Simulation summary

r2SCAN with HSE06 band edges gives Ga on Cu's site in Cu2GaAlO4 [P-3m1] (remark: further charges may be stable) a unpaired electrons (charge +2) of 0.00, a unpaired electrons (charge +1) of 1 and a unpaired electrons (charge 0) of 0.00.